First-principles data

We ran r2SCAN with HSE06 band edges on V3Ge on CdTe(001) (remark: this method failed its lab check) and found that its n-type Schottky barrier height is 0.59 eV and its p-type Schottky barrier height is 0.65 eV.

We ran r2SCAN+rVV10 on SmYBr<sub>3</sub> [C2/m] (remark: 4f levels left out) and found that its energy above the convex hull is 0.0 meV atom⁻¹ and its density ρ is 5.26 g/cm3.

When Cs<sub>2</sub>Se<sub>3</sub>(110) (Cmc2<sub>1</sub>)/Sb<sub>2</sub>TeSe<sub>2</sub>(0001) (R3m) is calculated with r2SCAN+rVV10 with HSE06 band edges, the CBM of Cs<sub>2</sub>Se<sub>3</sub> relative to Sb<sub>2</sub>TeSe<sub>2</sub> is 1.32 eV.

When Zn<sub>3</sub>STe<sub>2</sub> [Cc] is calculated with r2SCAN, the hole effective mass (harmonic mean over directions) is 0.320 m0 and the highest Γ-point phonon frequency of the simulation cell is 290.5 cm-1.

We ran r2SCAN + spin-orbit coupling on Na<sub>5</sub>GeAs<sub>3</sub> [P2<sub>1</sub>/c] and found that its valence-band spin-splitting energy is 0.00 meV, its α (VB spin splitting) is 0.00 eV Å, its spin-orbit-induced spin splitting in the conduction band is 0.00 meV and its CB spin-splitting coefficient α is 0.00 eV Å.

When the interface between PtSi and Si(110), with segregated Hf is calculated with r2SCAN, the interfacial energy is 0.39 J m-2.

We ran r2SCAN on In2NpO6 [P42/mnm] and found that its m<sub>e</sub>* in the ab plane is 2.5 m0 and its m<sub>e</sub>*[001] is 4.2 m0.

We ran HSE06 on Ga<sub>2</sub>AlN<sub>2</sub>Sb [Imm2] and found that its calculated band-gap energy is 0.00 eV.

We ran r2SCAN on TiTcSi [Pnma] and found that its enthalpy of formation is -0.74 eV atom⁻¹.

We ran HSE06 on CdGaBrCl<sub>4</sub> [C2/m] and found that its calculated band-gap energy is 4.26 eV.

When CdBeSr4P2As2 [No. 6] is calculated with MACE-MPA-0 (machine-learned potential), the lowest q = 0 optical phonon frequency ν<sub>opt</sub> (minus sign if imaginary) is 47.57 cm-1.

When YS<sub>2</sub> [C2/m] is calculated with r2SCAN, the axial strain ε<sub>a</sub> (%) at a volume strain of 1% is 0.18, the percentage b-axis strain at 1% volumetric strain is 0.48 and the relative change in cell parameter c (%) for a relative volume change of 1% is 0.33.

We ran the RPA on formation and cohesion (on r2SCAN's orbitals) on MgSc<sub>2</sub>ZrO<sub>6</sub> [R3] (remark: from hcp Zr) and found that its random-phase-approximation (RPA) formation energy is -3.60 eV atom⁻¹.

When BaSr<sub>2</sub>Al [P4mm] is calculated with r2SCAN, the compression modulus is 16 GPa.

We ran PBEsol on a neutral Al interstitial in TlMnAlF6 [P312] (27-atom cell) (remark: doubtful: the cell isn't fully relaxed) and found that its net spin magnetic moment per cell is 14 Bohr magnetons and its largest atomic spin magnetic moment is 4.259 Bohr magnetons.

When Ni<sub>8</sub>RhSe<sub>8</sub> [Fm-3m] is calculated with r2SCAN, the Ni–Se nearest-neighbor distance is 2.29 angstrom and the Rh–Se nearest-neighbor distance is 2.53 angstrom.